{"formula": "ZnOsSc2", "sg": "#225", "xc": "r²SCAN", "mean atomic volume [Å3/atom]": 17.2}